Cr3AlC (space group Pm-3m); r2SCAN meta-GGA; volume of the conventional unit cell (Z = 1) 61.35 Å³
Ba2Cl2SiSr (space group Immm, no. 71); PET-OMat-S (machine-learned potential); volume of the conventional unit cell 427.9 Å³; number of atoms in the cell 12